Computed values

CrCo5Al4 in No. 123 was studied in r2SCAN, where its mean Bader charge (Cr) equals 0.67 e, its mean Bader charge (Co) equals -1.73 e and its mean Bader charge (Al) equals 2.00 e.